Simulation summary

Ba8Pt4Au [Cm] by r²SCAN → DOS at the Fermi level 0.48 per eV per atom
InBS<sub>2</sub> [R-3m] by r2SCAN with spin–orbit coupling → valence-band spin splitting Δ<sub>v</sub> 0.00 meV, linear-in-k valence-band spin-splitting parameter 0.00 eV Å, SOC-induced conduction-band spin splitting 0.00 meV, spin-splitting parameter α of the conduction band 0.00 eV Å
Ca6Ag2Zn [Fmmm] by r²SCAN → average partial charge on calcium by Bader partitioning 1.15 e, average partial charge on silver by Bader partitioning -2.33 e, average partial charge on zinc by Bader partitioning -2.22 e
CaBi<sub>2</sub>O<sub>4</sub> [Imma], n-type carriers by r2SCAN with spin–orbit coupling → thermoelectric power at 900 K and a carrier density of 1e+18 cm⁻³ -708 uV/K, thermoelectric power at 900 K and a carrier density of 1e+19 cm⁻³ -512 uV/K, thermoelectric power at 900 K and a carrier density of 1e+20 cm⁻³ -316 uV/K, thermoelectric power at 900 K and a carrier density of 1e+21 cm⁻³ -131 uV/K
Ca<sub>2</sub>Ag<sub>5</sub>Al<sub>4</sub> [Fmmm] by r²SCAN → DOS at the Fermi level 0.39 per eV per atom
NiPtPb<sub>3</sub> [Pmma], without spin polarization by r²SCAN → ΔH<sub>f</sub> -0.1 eV/atom
Zr2NiRuSb2 [I-42d] by r²SCAN (remark: signs depend on the cell's orientation) → piezoelectric tensor component e<sub>14</sub> 0.34 C/m2, piezoelectric tensor component e<sub>36</sub> 0.40 C/m2
UAg2Na2Se4 [C2/m, monoclinic] by r²SCAN → m<sub>e</sub>* 2.90 m_e